Calculated properties

YAl3N4 (R3m, #160) by vdW-DF -> cell volume (hexagonal axes, Z = 3) 304.7 Å³